Mg$_2$Cd$_2$ZnS$_5$ (P1, No. 1) by HSE06 hybrid DFT -> volume of the conventional unit cell 231.4 Å³, number of formula units Z 1
TmZnSn2 (P4/nmm) by DFT (PBEsol) -> unit cell volume 178.3 Å³, number of formula units Z 2
LaScRu (P4/nmm, No. 129) by PET-MAD-S 1.6 (machine-learned potential) (remark: doubtful: it relaxed to a cell whose proportions differ from the given one's by over 8%) -> unit cell volume (6 atoms) 139.8 Å³
C$_4$H$_4$N$_4$O$_8$ (P$\bar{1}$, No. 2) by r2SCAN+rVV10 -> conventional cell volume (40 atoms) 401.6 Å³, volume per atom 10.04 Å³
NbPd$_2$Te$_3$ (P2$_1$/m, No. 11) by r2SCAN+rVV10 -> unit cell volume 295.2 Å³, number of atoms in the cell 12, volume per atom 24.60 Å³
MgCd$_4$S$_2$Te$_3$ (R3m, No. 160) by DFT (PBEsol) -> volume of the unit cell (hexagonal axes) 898.4 Å³, number of atoms in the cell 30, volume per atom 29.95 Å³
lanthanum hexaboride (LaB$_6$) (Pm$\bar{3}$m, No. 221) by DFT (PBEsol) -> volume of the unit cell (7 atoms) 70.49 Å³
Fr$_2$Cs$_3$RbH$_6$ (Cm, No. 8) by r2SCAN meta-GGA -> volume of the unit cell (24 atoms) 772.0 Å³
La4310 (La$_4$Ni$_3$O$_{10}$) (Cmce, No. 64) by vdW-DF3-opt2 -> unit cell volume 813.3 Å³, number of atoms in the cell 68
La$_2$FeAlC (P4/mmm, No. 123) by r2SCAN meta-GGA -> cell volume V (Z = 1) 110.8 Å³
Li$_2$PTaO$_6$ (R3, No. 146) by MACE-MPA-0+D3(BJ) (machine-learned potential) -> unit cell volume (hexagonal axes, 30 atoms) 286.3 Å³, volume per atom 9.544 Å³
Na2ZrF6 (P42/mnm) by DFT (PBE) -> unit cell volume 279.5 Å³, number of formula units Z 2
TaNiGa (F$\bar{4}$3m, No. 216) by r2SCAN meta-GGA -> conventional cell volume 185.1 Å³, number of formula units Z 4
AgHCO$_3$ (P$\bar{1}$, No. 2) by r2SCAN+D4 -> conventional cell volume (Z = 2) 126.6 Å³
Ba4Ti4O11 (P4/mmm) by r2SCAN meta-GGA -> volume of the conventional unit cell (19 atoms) 257.4 Å³
Cu$_7$RuV$_8$O$_{32}$ (C2/m, No. 12) by r2SCAN+U+rVV10 -> volume of the unit cell (Z = 2) 1002 Å³, volume per atom 10.44 Å³
VMo$_5$ (Cmmm, No. 65) by HSE03 -> unit-cell volume 180.3 Å³, number of formula units Z 2
RuCu$_3$Al$_8$ (C222, No. 21) by PET-MAD-S 1.6 (machine-learned potential) -> volume of the unit cell 356.6 Å³, number of atoms in the cell 24
CrHfNSe$_2$ (P$\bar{3}$m1, No. 164) by r2SCAN+rVV10 -> unit cell volume 176.8 Å³, number of formula units Z 2
KZnP (P6$_3$/mmc, No. 194) by HSE06 hybrid DFT -> unit-cell volume 148.4 Å³, number of formula units Z 2
NiAg3 (P63/mmc) by DFT (PBEsol) -> volume of the unit cell (8 atoms) 120.4 Å³
HgCd4SSe4 (R3m) by PET-MAD-S 1.6 (machine-learned potential) -> volume of the conventional unit cell (hexagonal axes, 30 atoms) 849.2 Å³
RuPt$_2$Ni$_3$Si$_3$ (Amm2, No. 38) by SevenNet-l3i5 (machine-learned potential) -> volume of the conventional unit cell 227.1 Å³, number of atoms in the cell 18
InAlTe$_3$ (C2/m, No. 12) by r2SCAN+D3(BJ) -> unit cell volume (Z = 4) 669.6 Å³
NaCuS (P-6m2) by revTPSS -> unit cell volume (Z = 1) 54.42 Å³
WC-type hafnium monosulfide by AM05 -> cell volume V (Z = 1) 33.25 Å³
TiPt$_4$Al (Cmmm, No. 65) by EAM (force field) (remark: doubtful: it relaxed to a cell whose proportions differ from the given one's by over 8%) -> unit cell volume 185.4 Å³, number of formula units Z 2
RbSrCaCl$_5$ (Fmmm, No. 69) by r2SCAN+rVV10 -> conventional cell volume 1706 Å³, number of formula units Z 8, volume per atom 26.66 Å³
RuPdSi$_4$ (R$\bar{3}$m, No. 166) by r2SCAN meta-GGA -> conventional cell volume (hexagonal axes, 18 atoms) 276.4 Å³
PdNi$_3$Si$_2$ (P4mm, No. 99) by r2SCAN meta-GGA -> volume of the unit cell 71.72 Å³, number of atoms in the cell 6, volume per atom 11.95 Å³
Na$_3$Ir$_4$Sb$_4$ (I$\bar{4}$3m, No. 217) by DFT (PBE) -> unit cell volume (22 atoms) 517.2 Å³
Pb$_3$Sn$_3$S$_2$Te$_4$ (P4mm, No. 99) by DFT (PBEsol) -> cell volume V 359.5 Å³, number of formula units Z 1, volume per atom 29.96 Å³